Calculated properties

* Zr6RuIn2 (P-62m): DFT (r2SCAN) elastic stiffness c33 157.8 GPa, elastic stiffness c44 51.11 GPa, polycrystalline Poisson's ratio ν (Hill average) 0.315, polycrystalline P-wave velocity 4.730 km/s, polycrystalline transverse sound velocity 2.458 km/s, Debye temperature (elastic) 292.5 K
* LaZrPd2Ge2 (P-3m1): SevenNet-0 (machine-learned potential) Voigt–Reuss–Hill shear modulus 23.12 GPa, Young's modulus (Voigt–Reuss–Hill average) 64.34 GPa, elastic stiffness c11 161.0 GPa, elastic stiffness c12 109.1 GPa, elastic stiffness c13 77.55 GPa, elastic stiffness c33 96.72 GPa